We ran r²SCAN+rVV10 on KPb2I5 (#140) and found that its conventional cell volume (Z = 4) is 1213 Å³ and its volume per atom is 37.90 Å³.
We ran r2SCAN meta-GGA on InGa2AsBi2 (#8) and found that its conventional cell volume is 367.3 Å³, its number of atoms in the cell is 12 and its volume per atom is 30.61 Å³.
When HfMoN2 (#187) is calculated with DFT (PBEsol), the conventional cell volume is 42.34 Å³ and the number of formula units Z is 1.
We ran PET-MAD-S 1.6 (machine-learned potential) on PbSnZn2Te4 (#156) and found that its conventional cell volume (Z = 1) is 288.1 Å³.
When Cs2Mg2CuAgSe4 (#12) is calculated with PET-OMat-S (machine-learned potential), the conventional cell volume (20 atoms) is 612.0 Å³.
When Y10HfN12 (#107) is calculated with DFT (PBEsol), the conventional cell volume is 1315 Å³ and the number of formula units Z is 4.
We ran HSE06 hybrid DFT on CuCdHgAlS4 (#82) and found that its conventional cell volume is 349.0 Å³ and its number of formula units Z is 2.
When LaIn2SiGe (#107) is calculated with SevenNet-0 (machine-learned potential), the conventional cell volume (Z = 2) is 247.0 Å³.
When barium hexafluoronickelate(IV) (BaNiF6) (#166) is calculated with r²SCAN-L, the conventional cell volume (hexagonal axes) is 321.7 Å³ and the number of atoms in the cell is 24.
We ran DFT (PBEsol) on Sr2CdGeN (#11) and found that its conventional cell volume is 242.3 Å³ and its number of formula units Z is 2.
We ran DFT (PBEsol) on Os4Sb4Te3S (#1) and found that its conventional cell volume is 254.5 Å³, its number of formula units Z is 1 and its volume per atom is 21.21 Å³.
We ran HSE06 hybrid DFT on Sr2BiI (R-3m) and found that its conventional cell volume (hexagonal axes, 12 atoms) is 498.0 Å³.
We ran r2SCAN meta-GGA on TiV2B (#63) and found that its conventional cell volume is 194.9 Å³ and its number of formula units Z is 4.
When Ca2C (Fm-3m) is calculated with HSE06 hybrid DFT, the conventional cell volume (Z = 4) is 246.5 Å³ and the volume per atom is 20.54 Å³.
We ran r²SCAN+SOC on ZrTaAlC (#186) and found that its conventional cell volume is 125.0 Å³ and its number of atoms in the cell is 8.
When NiSBr (#59) is calculated with r²SCAN+rVV10, the conventional cell volume is 119.3 Å³ and the number of atoms in the cell is 6.
When Ga4AlNAs4 (#160) is calculated with MACE-MPA-0 (machine-learned potential), the conventional cell volume (hexagonal axes, Z = 3) is 637.3 Å³.
When PaTl2Po3 (#12) is calculated with r²SCAN+rVV10, the conventional cell volume is 905.0 Å³, the number of formula units Z is 4 and the volume per atom is 37.71 Å³.
We ran r2SCAN meta-GGA on Sc2(SeO3)3·3H2O (R3c) and found that its conventional cell volume (hexagonal axes) is 1684 Å³ and its number of atoms in the cell is 138.
When Al3PAs2 (Cmc21) is calculated with GFN1-xTB (tight binding), the conventional cell volume is 515.7 Å³, the number of atoms in the cell is 24 and the volume per atom is 21.49 Å³.
We ran PET-OMat-S (machine-learned potential) on Mn2AlB2 MAB phase (Cmmm) and found that its conventional cell volume (Z = 2) is 90.42 Å³.
We ran r2SCAN meta-GGA on YSc2Zr2 (#127) and found that its conventional cell volume (10 atoms) is 258.2 Å³.
When LaInSe2 (#6) is calculated with DFT (PBEsol), the conventional cell volume is 101.9 Å³ and the number of atoms in the cell is 4.
We ran SevenNet-l3i5 (machine-learned potential) on LiLaRu2O6 (#123) and found that its conventional cell volume (Z = 1) is 123.2 Å³ and its volume per atom is 12.32 Å³.
When SrCuIn2Ge (#107) is calculated with r²SCAN+SOC, the conventional cell volume is 229.3 Å³, the number of formula units Z is 2 and the volume per atom is 22.93 Å³.
When Ag2Rh3Zn (#123) is calculated with HSE06 hybrid DFT (remark: doubtful), the conventional cell volume is 91.47 Å³ and the number of formula units Z is 1.
When titanium monosilicide (TiSi) (#65) is calculated with r2SCAN meta-GGA, the conventional cell volume (4 atoms) is 57.72 Å³.
When Sc5Ru4Ge (#123) is calculated with r2SCAN meta-GGA, the conventional cell volume (10 atoms) is 167.2 Å³.
When WTaS3Se (P3m1) is calculated with DFT-LDA, the conventional cell volume is 108.0 Å³ and the number of formula units Z is 1.
When Ti2ReRu (#225) is calculated with r2SCAN meta-GGA, the conventional cell volume is 235.0 Å³, the number of atoms in the cell is 16 and the volume per atom is 14.69 Å³.
When Nb2GaC (R-3m) is calculated with r²SCAN-L, the conventional cell volume (hexagonal axes, 12 atoms) is 176.0 Å³.
We ran DFT (PBEsol) on AlInGa3P5 (#8) and found that its conventional cell volume (40 atoms) is 845.8 Å³.